Conduction-band electrons in S2 Se2 Sn3 [C2/m, no. 12] was studied in r²SCAN + SOC (remark: The undoped crystal's own electrons and holes change the coefficient by 10 μV/K or more up to 10¹⁸ per cm³ at 600 K and up to 10¹⁹ at 900 K, and the second set's often at heavier doping and lower temperature too. Those values hang on the gap, and on giving electrons and holes the same relaxation time. r2SCAN usually makes a gap too narrow. HSE06 gives these bands a gap of 0.94 eV), where its (S²σ/τ)_max at T = 300 K subject to abs(S) ≥ 100 μV/K equals 4.2 ×10¹⁰ W/(m K² s), its (S²σ/τ)_max at T = 600 K subject to abs(S) ≥ 100 μV/K equals 11 ×10¹⁰ W/(m K² s) and its (S²σ/τ)_max at T = 900 K subject to abs(S) ≥ 100 μV/K equals 35 ×10¹⁰ W/(m K² s).
Within r²SCAN+rVV10, Cd1 Cl8 Mg2 Sn1 [P2/m, no. 10] is found to have an energy above the convex hull of 57 meV/atom, an E<sub>coh</sub> of 3.30 eV per atom, a volumetric mass density of 3.23 g/cm^3 and a heat of formation with spin-orbit effects included of -1.716 eV per atom.
Cu4 Ga1 Mn1 [Cmmm, no. 65] was studied in DFT (r2SCAN), where its elastic tensor component C<sub>11</sub> equals 259 GPa, its elastic tensor component C<sub>12</sub> equals 118 GPa, its elastic tensor component C<sub>13</sub> equals 34.8 GPa, its elastic tensor component C<sub>22</sub> equals 178 GPa, its elastic tensor component C<sub>23</sub> equals 123 GPa and its elastic tensor component C<sub>33</sub> equals 262 GPa.
Within DFT (r2SCAN), Pt2 Sn2 Sr1 [C2/m, no. 12] is found to have a ρ × λ (worst axis) of 20.9 ×10⁻¹⁶ Ω m².
Within DFT (r2SCAN), Ca2 O6 Sb1 Sc1 [P2<sub>1</sub>/c, no. 14] is found to have an electron density-of-states effective mass of 0.81 m₀, an effective density of states in the conduction band at 300 K of 1.8e+19 cm⁻³, an energy difference between the first and second conduction bands of 0.00 eV, a hole effective mass of 4.4 m₀, a m<sub>dh</sub>* of 7.2 m₀ and a VB effective density of states at 300 K of 4.9e+20 cm⁻³.
Nb3 W1 [Fm-3m, no. 225] was studied in PET-MAD-S 1.6 (machine-learned potential), where its atomic volume equals 17.6 Å³/atom.
Within DFT (PBE), Fe2VSn [Fm-3m] is found to have a formation energy from the elements of -0.03 eV per atom.
Within HSE06 + SOC, conduction-band electrons in Ba6 O18 Sc2 W3 [R-3m, no. 166] is found to have a peak τ-scaled power factor σS²/τ at 300 K of 20 ×10¹⁰ W/(m K² s), a peak τ-scaled power factor σS²/τ at 600 K of 24 ×10¹⁰ W/(m K² s) and a peak τ-scaled power factor σS²/τ at 900 K of 25 ×10¹⁰ W/(m K² s).
Pd9GaSn2 [P4/mmm] was studied in DFT (r2SCAN), where its ε<sub>2</sub> at 3 eV excluding the intraband (Drude) term equals 12 and its ε<sub>2</sub> at 5 eV excluding the intraband (Drude) term equals 5.1.
Within r²SCAN + SOC, Ag1 Au1 O2 [P2<sub>1</sub>/c, no. 14] (remark: The undoped crystal's own electrons and holes change the coefficient by 10 μV/K or more up to 10¹⁹ per cm³ at 900 K, and the second set's often at heavier doping and lower temperature too. Those values, of which some even have their sign reversed, hang on the gap, and on giving electrons and holes the same relaxation time. r2SCAN usually makes a gap too narrow. HSE06 gives these bands a gap of 1.85 eV) is found to have a S (undoped, highest-σ direction, 600 K) of -608 μV/K, a S (undoped, highest-σ direction, 900 K) of -432 μV/K, an intrinsic Seebeck coefficient along the second most conductive axis at 600 K of -116 μV/K, an intrinsic Seebeck coefficient along the second most conductive axis at 900 K of -65 μV/K, an intrinsic S at T = 600 K along the principal axis with the smallest σ of 379 μV/K and an intrinsic S at T = 900 K along the principal axis with the smallest σ of 175 μV/K.
Mn1 Na1 P1 [P4/nmm, no. 129] was studied in hybrid DFT (HSE06), where its calculated band gap E<sub>g</sub> equals 1.68 eV.
Al1 Ga1 In2 Si1 Te4 [P1, no. 1] was studied in perturbation theory (r²SCAN), where its clamped-ion permittivity ε<sub>∞</sub> used for AMSET transport calculations equals 9.4.